DFT results

formula; symmetry; theory; result
monoclinic Ag₂Ni₃Mn₃FePd(AsO₄)₂(PO₄)₄; C2; r2SCAN; "cell volume 923.2 Å³; number of formula units Z 2"
tetragonal YSc₂Pd₂; P4/mbm; r2SCAN; "cell volume 211.4 Å³; number of atoms in the cell 10"